Within PBE+D3(BJ), MnZnAsCl (space group Cm) is found to have a unit cell volume (Z = 2) of 186.9 Å³.
Al4PSb3 (space group R3m, No. 160) was studied in DFT (PBEsol), where its volume of the conventional unit cell (hexagonal axes) equals 647.3 Å³ and its number of formula units Z equals 3.
Within PET-OMat-S (machine-learned potential), SnIn2Au3 (space group C2/m, No. 12) is found to have a unit-cell volume of 272.4 Å³, a number of formula units Z of 2 and a volume per atom of 22.70 Å³.
Ni2PI (space group P3m1, No. 156) was studied in MACE-MPA-0 (machine-learned potential) (remark: doubtful: it relaxed to a cell whose proportions differ from the given one's by over 8%), where its cell volume V (Z = 1) equals 90.06 Å³.
MnCs2Cl5 (space group P4/mmm, No. 123) was studied in r2SCAN+U, where its cell volume V (Z = 1) equals 271.3 Å³.
SrBaSiO4 (space group P2_1/m, No. 11) was studied in r2SCAN+rVV10, where its unit-cell volume (Z = 2) equals 216.9 Å³.
Within PET-OMat-S (machine-learned potential), ZrAuCuZn (space group F-43m) is found to have a cell volume V of 266.5 Å³ and a number of formula units Z of 4.
Pb4Se3S5 (space group Cm) was studied in DFT (PBEsol), where its cell volume equals 634.2 Å³ and its number of formula units Z equals 2.